Calculations on a pair made of a Zn vacancy defect and H at an interstitial site in InGaZnO4 (space group P2/m, #10) (ordered alloy) with DFT-r2SCAN yield a metastable (0/−) charge transition level above the VBM of 0.15 eV.